DFT results

Compound & Symmetry & Theory & Result \\
\hline
Li2PaPuCl8 & No. 2 & r2SCAN+U & unit cell volume (Z = 1) 347.3 Å³ \\
AmOF & No. 166 & r2SCAN & unit cell volume (hexagonal axes, 18 atoms) 264.8 Å³; volume per atom 14.71 Å³ \\